First-principles data

Ca2La2N3 (space group C2/m) | DFT (r2SCAN) | 46 component of the elastic stiffness tensor in Voigt notation 1.1 GPa
SrInSnH(10-12) surface (space group P3m1, No. 156) | r²SCAN+rVV10 (remark: may be polar) | surface energy γ 0.80 J m⁻²
CaIr4Zn8 (space group I4/mmm, No. 139) | DFT (r2SCAN) (remark: metallic, and in good metals electrons carry most of the heat) | B/G ratio 2.16 | vl 4.46 km/s | transverse sound velocity 2.39 km/s | Debye-averaged speed of sound 2.67 km/s | θD 317 K | κ_min 0.82 W/(m K)
Bi6OsO12 (space group R-3, No. 148) | DFT (r2SCAN) | magnetic moment 0.00 μB/atom
YInTe3 (space group R3m, No. 160) | r²SCAN+rVV10 | D_calc 5.90 g/cm^3 | energy above the lowest-energy combination of other phases 83 meV/atom | E_coh per atom 3.87 eV atom⁻¹
NiCoGaO4 (space group P4_122, No. 91), at a temperature of 300 K | r²SCAN+U | frequency at 50% cumulative lattice thermal conductivity for 100 nm grains 117 cm-1 | frequency at 90% cumulative lattice thermal conductivity for 100 nm grains 223 cm-1
melt-quenched amorphous Si0.323B0.452N0.226:H (7 at.% H, 2.657 g/cm3) | r²SCAN+rVV10 (remark: a learned potential made the glass) | harmonic heat capacity at 500 K 1.18 kJ/(kg K) | harmonic heat capacity at 600 K 1.27 kJ/(kg K)
Sr2CuIn3 (space group Cm) | DFT (r2SCAN) | C_abs/V of a small sphere in water (400–700 nm) 18 μm²/μm³ | C_abs/V of a small sphere in water (700–1350 nm) 5.3 μm²/μm³
Rb2CuTaSe4 (space group Fddd, No. 70) | r²SCAN+rVV10 | formation enthalpy -1.11 eV atom⁻¹
Cs2ReCl6 (space group Fm-3m, No. 225) | r²SCAN+rVV10 | magnitude of the Cl quadrupole coupling constant 28.7 MHz | highest Cl NQR frequency 14.4 MHz
stannite-type Cu2ZnSiS4, Cu-site vacancy, at the defect's most favorable μ limit | r²SCAN with HSE06 band edges | formation energy for EF in the middle of the band gap -0.20 eV
Ca3ZnPu2N6 (space group C2/m, No. 12) | r²SCAN shifted to the HSE06 gap | α_dir(589 nm) 0.00 per μm
rhombohedral rubidium iodate (11-20) on top of orthorhombic cadmium diphosphide (100) | r²SCAN+rVV10 | work of separation W_sep 0.36 J m⁻² | minimum atom–atom distance between film and substrate 2.37 Å | interfacial dipole shift -0.65 eV
AcInIO6 (space group P312, No. 149) | DFT (r2SCAN) | nearest-neighbour bond length d(I–O) 2.01 Å | nearest-neighbour bond length d(In–O) 2.17 Å | nearest-neighbour bond length d(Ac–O) 2.55 Å
Th2Cu5Al5 (space group Pmmm) | Ziman's formula (on r²SCAN's electron-phonon coupling, with PBEsol's spin-orbit correction) | relative temperature coefficient of the electron-phonon resistivity, d(ln ρ)/dT, at 300 K 0.362 % per K
ZnInSbTe (space group R3m) | r²SCAN+rVV10 | bulk modulus K 47 GPa
LaNiO3 (space group Imma), neutral La vacancy, 40-atom cell, from the pure elements | DFT (r2SCAN) | ΔEf 11.86 eV
β-PbO | DFT-LDA | lowest optical phonon frequency at Γ (imaginary shown as negative) 58.62 cm-1
Sr3Mg2Li2As4 (space group P-3m1) | DFT (r2SCAN) | mean atomic volume 24.3 Å3/atom
C14H13N5O5 (space group P-1, No. 2), Cl atom occupying an O lattice site, 2i Wyckoff site with reduced coordinates (0.38, 0.73, 0.93) | hybrid DFT (HSE06) | trap level Et − Ev (0/+) 0.99 eV | trap depth Ec − Et (0/+) 1.58 eV | trap level Et − Ev (-/0) 1.76 eV | trap depth Ec − Et (-/0) 0.81 eV
C12H12CdCl2N4 (space group P-1, No. 2) | r²SCAN + spin-orbit coupling | r2SCAN Eg w/ SOC 3.78 eV
Cu3TaSSe3 (space group R3m, No. 160) | hybrid DFT (HSE06) (remark: doubtful: it includes the strain energy of another functional's geometry) | formation enthalpy -0.69 eV atom⁻¹
Fe3Al (space group P6_3/mmc, No. 194) | r²SCAN + spin-orbit coupling | magnetization due to electron spin 1.76 T [measured: Fe3Al (Fm-3m): saturation magnetisation = 1.4 T]
ScNiPt6 (space group P4/mmm, No. 123) | DFT (r2SCAN) | electric field gradient Vzz at Sc -0.55 ×10²¹ V/m² | EFG asymmetry (Sc) 0.02 | magnitude of the Sc quadrupole coupling constant 2.95 MHz | highest Sc NQR frequency 0.632 MHz | EFG asymmetry (Ni) 0.89
NiGe2 (space group Cmce, No. 64), (010)-plane biaxial strain: -2% | DFT (PBEsol) | DOS within ~0.4 eV of EF 0.359 states/eV per atom | average in-plane normal stress (+ tensile, − compressive) -4.871 GPa
C26H24Cl2CoN4O8 (space group P-1) | r²SCAN+rVV10 | magnetic moment 0.05 μB/atom
KMnVF6 (space group P312, No. 149), (0001)-plane biaxial strain: -2% | LDA+U | largest single-site spin moment (m_max) 4.654 μB
BaB2O4 (space group R3c, No. 161), p-type carriers | HSE06 + spin-orbit coupling (remark: The holes are so heavy that they may hop rather than move in bands, which the calculation assumes) | thermoelectric power at 300 K and a carrier density of 1e+18 cm⁻³ 720 uV/K | thermoelectric power at 300 K and a carrier density of 1e+19 cm⁻³ 521 uV/K | thermoelectric power at 300 K and a carrier density of 1e+20 cm⁻³ 323 uV/K | thermoelectric power at 300 K and a carrier density of 1e+21 cm⁻³ 127 uV/K
hexagonal tantalum disilicide (10-11)/tetragonal niobium dioxide (101) contact | r²SCAN+rVV10 with HSE06 band edges (remark: this method failed a lab check: a barrier's change between two metals on one substrate) | electron barrier height 0.40 eV | hole barrier height 1.12 eV
Zn4B6O13 (space group I-43m, No. 217), native Zn interstitial, at the defect's most favorable μ limit | r²SCAN with HSE06 band edges (remark: further charges may be stable) | charge-state +2 formation energy (EF at the VB maximum) -3.37 eV | charge-state 0 formation energy (EF at the VB maximum) 3.49 eV
MgTiNi2Sb2 (space group I-42d), at 300 K | DFT (r2SCAN) | frequency at 50% cumulative lattice thermal conductivity for 100 nm grains 88 cm-1 | frequency at 90% cumulative lattice thermal conductivity for 100 nm grains 131 cm-1
Ba2CaB2S6 (space group C2/m) | DFT (r2SCAN) | electron effective mass 0.84 m_0